r2SCAN run on sodium orthoborate (Na3BO3) (#44) finished: calculated bandgap = 3.59 eV